DFT results

## RbLuZnSe3 [Cmcm]
r²SCAN results
magnetic moment: 0.00 μB per formula unit

## CuZn4O5 [Immm, no. 71]
BEEF-vdW results
remark: another spin order may be lower
total spin moment: 1.00 μB per formula unit